crystal; space group; functional; remark; result
NbW2MoS8; P-6m2; rVV10; -; "unit-cell volume 227.0 Å³; number of formula units Z 1; volume per atom 18.91 Å³"
monoclinic Ba2SrAl2AsP3; Cm; DFT-PBEsol; -; "unit cell volume 464.6 Å³; number of formula units Z 2; volume per atom 25.81 Å³"
cubic Pb2FeNbO6; Fm-3m; MS2; "not the ground state; doubtful"; "volume of the conventional unit cell 480.1 Å³; number of formula units Z 4"
Rb2Er2TeS6; C2/m; r²SCAN+rVV10; -; conventional cell volume (Z = 2) 622.4 Å³
orthorhombic HfGe2; Cmcm; DFT-r2SCAN; -; "conventional cell volume 213.2 Å³; number of formula units Z 4; volume per atom 17.77 Å³"
monoclinic Li2GeO3; C2/c; PBE0; -; "unit cell volume (Z = 8) 401.3 Å³; volume per atom 8.360 Å³"
CsAg; Fm-3m; DFT-PBE; -; "unit cell volume (Z = 4) 464.4 Å³; volume per atom 58.05 Å³"
AuGaH4; Cmmm; rev-vdW-DF2; -; volume of the conventional unit cell (12 atoms) 138.6 Å³
hexagonal SiGe; P63/mmc; DFT-r2SCAN; -; "volume of the unit cell 71.34 Å³; number of formula units Z 2"
monoclinic K2Ag2SnS4; P2/c; r²SCAN+rVV10; -; "unit cell volume 444.4 Å³; number of atoms in the cell 18"
rhombohedral Cd2Zn3Ga3; R32; DFT-r2SCAN; -; unit cell volume (hexagonal axes, Z = 3) 428.7 Å³
zinc blende MgS; -; revTPSS; -; "volume of the unit cell 183.4 Å³; number of formula units Z 4"